RbPaVO₄ (Imma, No. 74) by r2SCAN+U -> net spin moment 0.0 Bohr magnetons per atom
C18H22CuN4O6 (P-1) by r2SCAN+rVV10 shifted to the HSE06 gap -> photon energy at which the direct absorption coefficient reaches 1 μm⁻¹ 4.47 eV, calculated absorption threshold measured from the band-gap energy 0.44 eV, photon energy at which the direct absorption coefficient reaches 10 μm⁻¹ 5.33 eV, direct absorption coefficient at 589 nm 0.00 per μm, ideal PCE at 0.5 μm absorber thickness (direct transitions only) 0.0 %
interface between Hf₀.₈Sr₀.₂O₁.₃₁N₀.₃₃ and 4H-SiC by dielectric-dependent PBE0 (remark: a learned potential made the glass) -> calculated insulator bandgap Eg 4.683 eV
Dy₂O₂(SO₄) (C2/c, No. 15), 300 K by r2SCAN meta-GGA -> phonon frequency below which 50% of the heat is carried 76 1/cm, phonon frequency below which 90% of the heat is carried 368 1/cm
(011) La₃SbN₂ surface (Pmmn, No. 59), top layer Sb, then 2 La, from the bulk band edges by HSE06 hybrid DFT -> surface ionisation energy 2.5 eV
Ge₂As₂Te₅ (P-3m1, No. 164) by r2SCAN+rVV10 -> dNN(As–Te) 2.83 angstrom, dNN(Ge–Te) 2.93 angstrom
CsRbNaIrCl₆ (F-43m, No. 216) by DFT (PBEsol) (remark: doubtful: the cell and its end members may not have kept one structure) -> alloy formation enthalpy from the Fm-3m parent compounds Rb₂NaIrCl₆ and Cs₂NaIrCl₆ 0.777 meV atom⁻¹
Ca₄LuO(BO₃)₃ (Cm, No. 8) by r2SCAN meta-GGA (remark: signs depend on the cell's orientation) -> piezoelectric matrix element d11 (strain-charge form) 0.9 pC/N, piezoelectric matrix element d12 (strain-charge form) 3.2 pC/N, piezoelectric matrix element d13 (strain-charge form) -3.2 pC/N, piezoelectric matrix element d15 (strain-charge form) 4.0 pC/N, piezoelectric matrix element d24 (strain-charge form) 6.0 pC/N, piezoelectric matrix element d26 (strain-charge form) 9.0 pC/N
Pd5Cu2Au (I4/mmm) by r2SCAN meta-GGA -> optical absorption per unit volume of a small spherical particle in water between 400 and 700 nm 19 μm²/μm³, optical absorption per unit volume of a small spherical particle in water between 700 and 1350 nm 3.9 μm²/μm³
anatase TiO₂, Zr diffusing interstitially, q=+4 by HSE06 hybrid DFT -> migration energy (Em) for three-dimensional transport 2.12 eV
CdCoPuO₆ (P-31c, No. 163) by r2SCAN+U -> E above hull 122 meV atom⁻¹, crystallographic density Dx 7.70 g cm⁻³
NdMgPt (P-62m) by r2SCAN meta-GGA -> spectral width of the hyperbolic regime 0.00 eV, average interband dielectric loss factor ε″ over the 800–2500 nm band 39
Sr2Pd5Ga3 (Ibam) by r2SCAN meta-GGA -> dNN(Pd–Ga) 2.49 angstrom, dNN(Sr–Pd) 3.23 angstrom
La₂Si₃ (Cmcm, No. 63) by r2SCAN meta-GGA -> Js 0.019 T, spin polarization ratio at the Fermi level -25 %
Ga2SiTe (I-42d), electrons by r2SCAN + spin-orbit coupling (remark: The undoped crystal's own electrons and holes change the coefficient by 10 μV/K or more up to 10¹⁸ per cm³ at 900 K, and the second set's often at heavier doping and lower temperature too. Those values hang on the gap, and on giving electrons and holes the same relaxation time. r2SCAN usually makes a gap too narrow. HSE06 gives these bands a gap of 1.28 eV) -> highest power factor normalised by the relaxation time at room temperature 24 ×10¹⁰ W/(m K² s), highest power factor normalised by the relaxation time at 600 K 75 ×10¹⁰ W/(m K² s), highest power factor normalised by the relaxation time at 900 K 140 ×10¹⁰ W/(m K² s)
Pb2ScNbO6 (P4/mmm) by BEEF-vdW -> mean atomic volume 14 Å³ per atom
Nb₂Cr₂C₃ (C2/m, No. 12) by r2SCAN meta-GGA -> ρλ along the worst axis 27.8 ×10⁻¹⁶ Ω m²
PtSi₂ (Fm-3m, No. 225) by DFT-LDA -> mean atomic volume 16 Å³ per atom
Rb2AuH5 (I4mm) by DFT-LDA (remark: doubtful: it includes the strain energy of another functional's geometry) -> formation energy per atom -0.3 eV/atom
Ba(ClO₃)₂ (Fdd2, No. 43) by HSE06 hybrid DFT -> calculated smallest direct gap 7.24 eV, calculated band-gap energy (incl. SOC) 7.12 eV
Sr₂PdTiO₆ (P2₁/c, No. 14) by r2SCAN meta-GGA -> linear pressure coefficient of Eg 17.2 meV/GPa, calculated dE_g/d ln V -3.09 eV, calculated V(∂Eg^dir/∂V) -3.06 eV, bulk modulus −V(∂P/∂V) 179 GPa
(NO2)OsF6 (Cmmm) by r2SCAN+rVV10 -> E above hull 0.0 meV atom⁻¹, atomization energy per atom 3.93 eV/atom, crystallographic density Dx 4.61 g cm⁻³, spin-orbit-corrected formation energy per atom -1.487 eV/atom
La₈FeGa₂ (C2/m, No. 12) by r2SCAN meta-GGA -> number of electrons in occupied 4s states per Ga atom 1.2, occupied Ga 4s band centre relative to EF -5.88 eV, number of electrons in occupied 4p states per Ga atom 2.1, occupied Ga 4p band centre relative to EF -1.40 eV
La2RhGa (P21/m) by r2SCAN meta-GGA -> average Bader charge of La 1.22 e, average Bader charge of Rh -1.52 e, average Bader charge of Ga -0.92 e
Y4IrPd2 (R-3m) by r2SCAN meta-GGA -> optical absorption per unit volume of a small spherical particle in water between 400 and 700 nm 24 μm²/μm³, optical absorption per unit volume of a small spherical particle in water between 700 and 1350 nm 6.9 μm²/μm³
Sc₂HfIr₃ (Cmmm, No. 65) by r2SCAN meta-GGA -> intraband plasma frequency 5.11 eV, root-mean-square Fermi velocity 7.53 ×10⁵ m/s, electrical resistivity times electron MFP 14.9 ×10⁻¹⁶ Ω m², minimum plasma frequency 2.94 eV, Drude plasma energy (maximum over directions) 7.73 eV, best-axis ρλ 6.58 ×10⁻¹⁶ Ω m²
CoRuTe₄ (P2₁/c, No. 14) by r2SCAN meta-GGA -> average Bader charge of Co 0.27 e, average Bader charge of Ru -0.05 e, average Bader charge of Te -0.06 e
ZrS₂ (R-3m, No. 166) by r2SCAN + spin-orbit coupling -> SOC-induced valence-band spin splitting 0.00 meV, spin-splitting parameter α of the valence band 0.00 eV Å, energy separation of the spin-split conduction bands 0.00 meV, conduction-band spin-splitting coefficient α 0.00 eV Å
LiICl6 (C2/m) by r2SCAN+rVV10 -> calculated smallest direct gap 2.58 eV, calculated band-gap energy (incl. SOC) 2.12 eV
(010) Ti₄GeSi₇ surface (P-1, No. 2), top layer GeSi₃, then 4 Ti by r2SCAN meta-GGA -> isotropic surface stress f (tensile positive) 2.0 N/m
KAgTiTe₃ (P2₁/m, No. 11) by HSE06 hybrid DFT -> calculated VBM–CBM gap 0.4 eV
Zr₂N₂Se (Immm, No. 71) by r2SCAN shifted to the HSE06 gap -> long-wavelength index of refraction 2.72, electronic contribution to the dielectric constant 7.42, real part of the complex refractive index at 589 nm 2.94, Δn (long-wavelength limit) 0.375, optical birefringence at 589 nm 0.507, photon energy at which the direct absorption coefficient reaches 1 μm⁻¹ 2.55 eV